Calculated properties

GaAlN2 (R-3m), +2% biaxial strain in the (11-20) plane | HSE06@PBE | theoretical E$_g$: 3.2 eV
YC$_6$ (Pm$\bar{3}$m) | r2SCAN | atomic volume: 10 Å³/atom
Y5Ir2 (C2/c) | r2SCAN | calculated density: 7.45 g/cm³ | ΔE vs. competing phases: -6 meV per atom | cohesive energy: 5.66 eV atom⁻¹ | density of states at the Fermi level: 0.92 per eV per atom
Be$_3$Sb$_2$O$_6$ (I$\bar{4}$3m) | r2SCAN | calculated density: 4.70 g/cm³ | ΔE vs. competing phases: 90 meV per atom | cohesive energy: 5.22 eV atom⁻¹
ScInN$_2$ (R3m) | PBE | min. optical phonon freq. at Γ (imag. as negative): 108.0 1/cm
Nb, +1.5% biaxial strain in the (001) plane | LAK | bulk resistivity × MFP, basal plane: 4.424 10⁻¹⁶ Ω m² | (ρλ)_c: 4.252 10⁻¹⁶ Ω m² | average of the two in-plane principal stresses (tension taken as positive): 2.983 GPa
CdI2-type SnSe$_2$, freestanding sheet, 1 layer | LDA | cleavage energy E$_{cl}$: 0.3 J m⁻²
YSc$_2$InN$_4$ (Cmmm) | PBEsol | effective mass of electrons: 0.28 mₑ